First-principles data

Compound & Symmetry & Functional & Result \\
\hline
KBeSnCl$_5$ & C2/c & r2SCAN+rVV10 & K-site V$_{zz}$ 2.14 ×10²¹ V/m²; asymmetry parameter η of the K EFG tensor 0.98; magnitude of e²qQ/h at the K site 3.11 MHz; highest pure quadrupole resonance frequency of potassium 1.79 MHz; Be-site V$_{zz}$ -0.032 ×10²¹ V/m²; asymmetry parameter η of the Be EFG tensor 0.70 \\
ordered PbZr$_{0.75}$Ti$_{0.25}$O$_3$ & I4mm & r2SCAN & Pb-site V$_{zz}$ -9.80 ×10²¹ V/m²; asymmetry parameter η of the Pb EFG tensor 0.55; Ti-site V$_{zz}$ -0.30 ×10²¹ V/m²; asymmetry parameter η of the Ti EFG tensor 0.00; magnitude of e²qQ/h at the Ti site 1.79 MHz; highest pure quadrupole resonance frequency of titanium 0.383 MHz \\
C$_{10}$H$_{18}$N$_2$O$_6$Zn$_2$ & P2$_1$/c & r2SCAN+rVV10 & N-site V$_{zz}$ -7.23 ×10²¹ V/m²; asymmetry parameter η of the N EFG tensor 0.02; magnitude of e²qQ/h at the N site 3.57 MHz; highest pure quadrupole resonance frequency of nitrogen 2.69 MHz; Zn-site V$_{zz}$ 4.38 ×10²¹ V/m²; asymmetry parameter η of the Zn EFG tensor 0.58 \\
RbYSe$_2$ & R$\bar{3}$m & r2SCAN+rVV10 & Rb-site V$_{zz}$ -5.47 ×10²¹ V/m²; asymmetry parameter η of the Rb EFG tensor 0.00; magnitude of e²qQ/h at the Rb site 17.7 MHz; highest pure quadrupole resonance frequency of rubidium 8.84 MHz; Y-site V$_{zz}$ 1.33 ×10²¹ V/m²; asymmetry parameter η of the Y EFG tensor 0.00 \\
BaAg$_6$Sb$_2$ & P4/mmm & r2SCAN & Ba-site V$_{zz}$ 1.39 ×10²¹ V/m²; asymmetry parameter η of the Ba EFG tensor 0.00; magnitude of e²qQ/h at the Ba site 7.94 MHz; highest pure quadrupole resonance frequency of barium 3.97 MHz; Sb-site V$_{zz}$ 25.1 ×10²¹ V/m²; asymmetry parameter η of the Sb EFG tensor 0.00 \\
ScNiGa$_3$ & Pnma & r2SCAN & Sc-site V$_{zz}$ 1.73 ×10²¹ V/m²; asymmetry parameter η of the Sc EFG tensor 0.39; magnitude of e²qQ/h at the Sc site 9.21 MHz; highest pure quadrupole resonance frequency of scandium 1.94 MHz; Ni-site V$_{zz}$ 1.15 ×10²¹ V/m²; asymmetry parameter η of the Ni EFG tensor 0.57 \\
V$_8$Ga$_2$Al & C2/m & r2SCAN & Ga-site V$_{zz}$ -2.24 ×10²¹ V/m²; asymmetry parameter η of the Ga EFG tensor 0.79; magnitude of e²qQ/h at the Ga site 9.24 MHz; highest pure quadrupole resonance frequency of gallium 5.08 MHz; Al-site V$_{zz}$ 1.61 ×10²¹ V/m²; asymmetry parameter η of the Al EFG tensor 0.01 \\
Sr$_2$RhPt$_3$Bi$_4$ & P$\bar{4}$m2 & r2SCAN+rVV10 & Sr-site V$_{zz}$ 0.32 ×10²¹ V/m²; asymmetry parameter η of the Sr EFG tensor 0.10; magnitude of e²qQ/h at the Sr site 2.35 MHz; highest pure quadrupole resonance frequency of strontium 0.392 MHz; Rh-site V$_{zz}$ 1.68 ×10²¹ V/m²; asymmetry parameter η of the Rh EFG tensor 0.00 \\